| formula | space group | theory | m_e* [m_e] |
|---|---|---|---|
| AgRhF4 | P21/c, #14 | DFT-r2SCAN | 3.90 |
| Na2SrCdF6 | P21/c, #14 | DFT-r2SCAN | 0.58 |